* ErCuTe2O6Cl [P2_1/c]: r²SCAN hole mass 25° off the a-axis 22 m_e, hole mass 2° off [101] 34 m_e, mh* along b 35 m_e
* IrZn2 [Cmcm]: r2SCAN+rVV10 plasma frequency ωp along a 4.13 eV, ωp,b 4.17 eV, c-axis plasma frequency 6.95 eV, ħω_p (largest principal component) 6.95 eV
* Ca3NiAu [C2/m]: r²SCAN real part of the relative permittivity at 633 nm -7.1, Im(ε) at 633 nm 9.3
* cesium sodium phosphide CsNa2P [Pmmn]: r²SCAN hole eff. mass (directional harmonic avg.) 1.249 m_e
* potassium tin telluride K2SnTe5 [I4/mcm], elements: metals: r2SCAN+rVV10 minimum site-exchange energy of two unlike atoms 1.33 eV
* strontium calcium phosphide SrCa4P8 [C2/m], O incorporated on the P sublattice (OP), site 8j at 0.22 0.35 0.73, in the growth that favours it most: r2SCAN with HSE06 band edges formation energy (charge +1, Fermi level at VBM) 0.43 eV, formation energy (charge 0, Fermi level at VBM) 1.91 eV, formation energy (charge -1, Fermi level at VBM) 2.77 eV
* Au(111) on SrMoO4(001) (scheelite structure): r2SCAN+rVV10 with HSE06 band edges electron barrier height 1.71 eV
* Ge substituting for Si at the ScSi(010)/Si(001) interface, 1.69×10¹⁴ per cm²: r²SCAN (remark: the Fermi level reaches a band edge; an idealized interface; this method failed its lab check) Schottky barrier height for electrons, φBn -0.04 eV, p-type SBH 0.82 eV
* Sn(SO4)2·2H2O [P21/c]: r2SCAN+rVV10 B/G ratio 1.59, longitudinal elastic wave velocity (vl) 4.28 km/s, transverse wave speed cT 2.51 km/s, mean sound velocity vm 2.78 km/s, Debye temperature 378 K, minimum lattice thermal conductivity κ_min 1.1 W m⁻¹ K⁻¹
* yttrium gallium sulfide Y4GaS3 [I4/mmm]: r²SCAN incompressibility 84 GPa
* Na2SnTeO6 [P21/c], electrons: HSE06 with spin–orbit coupling thermoelectric power (TEP) at 900 K with doping of 1e+18 per cubic centimetre -531 uV/K, thermoelectric power (TEP) at 900 K with doping of 1e+19 per cubic centimetre -334 uV/K, thermoelectric power (TEP) at 900 K with doping of 1e+20 per cubic centimetre -153 uV/K
* BaBi2B4O10 [P21/c], B vacancy, site 4e at 0.2 0.13 0.66, in the growth that favours it most: r2SCAN with HSE06 band edges (remark: further charges may be stable) defect formation enthalpy with the Fermi energy at midgap 2.65 eV
* Ba16Mn7TiO32 [C2/m]: r2SCAN+U volumetric mass density 6.33 g cm⁻³, formation energy ΔEcp relative to the most competing phases 22 meV/atom
* film of Hf2Ni on GaN(0001): r2SCAN with HSE06 band edges (remark: this method failed its lab check) electron barrier height 0.67 eV, hole barrier height 2.48 eV
* sodium lanthanum aluminum sulfide NaLa2AlS5 [Cmc2_1]: r2SCAN with spin–orbit coupling r2SCAN gap with SOC 1.73 eV
* La2Ni2Zn intermetallic [P4/mbm]: r²SCAN 3d-projected electron count per Zn site in the occupied bands 10, barycentre of the filled part of the Zn 3d band referenced to the Fermi energy -7.09 eV